Calculated properties

Task: estimate the PBE result for SnCdCa in Pnma.
Answer: conventional cell volume (Z = 4) 327.2 Å³

Task: estimate the PBEsol result for PtFe in Fddd.
Answer: conventional cell volume (16 atoms) 215.3 Å³

Task: estimate the HSEsol result for LuLaSi2 in Amm2.
Answer: conventional cell volume 180.2 Å³ and number of atoms in the cell 8

Q: What does SevenNet-0 (machine-learned potential) give for Nb2O5 in Pmmn?
A: The conventional cell volume (Z = 2) is 206.0 Å³.

Q: What does r2SCAN give for TaVMo2B4 in Amm2?
A: The conventional cell volume (Z = 2) is 163.7 Å³.

Q: What does r2SCAN give for HfPt31S32 in Imm2?
A: The conventional cell volume is 2408 Å³ and the number of formula units Z is 2.

Task: estimate the r2SCAN result for Zr3SiB in Cmcm.
Answer: conventional cell volume (Z = 4) 361.0 Å³ and volume per atom 18.05 Å³

Task: estimate the PET-OMat-S (machine-learned potential) result for AgGdGe in P63/mmc.
Answer: conventional cell volume (Z = 2) 132.5 Å³

Task: estimate the r2SCAN+rVV10 result for CrRaF6 in R-3m.
Answer: conventional cell volume (hexagonal axes, 24 atoms) 345.8 Å³

Task: estimate the r2SCAN result for V7Rh in I4/mmm.
Answer: conventional cell volume (16 atoms) 211.4 Å³ and volume per atom 13.22 Å³

Task: estimate the r2SCAN result for Ti2MoCo3Si3 in Amm2.
Answer: conventional cell volume 227.1 Å³, number of formula units Z 2 and volume per atom 12.62 Å³

Q: What does r2SCAN+D3(BJ) give for SnTa2S4Te2 in P3m1?
A: The conventional cell volume is 205.4 Å³, the number of atoms in the cell is 9 and the volume per atom is 22.82 Å³.

Q: What does LAK give for CdBa in Pm-3m?
A: The conventional cell volume is 82.64 Å³, the number of formula units Z is 1 and the volume per atom is 41.32 Å³.

Task: estimate the PBEsol result for Li3SrGeN2 in P21/m.
Answer: conventional cell volume (14 atoms) 180.6 Å³

Q: What does EAM (force field) give for Pt2Co3Fe in P3m1?
A: The conventional cell volume is 150.0 Å³ and the number of atoms in the cell is 12.

Q: What does rSCAN give for Sc2SbTe in P4/mmm?
A: The conventional cell volume is 101.3 Å³ and the number of formula units Z is 1.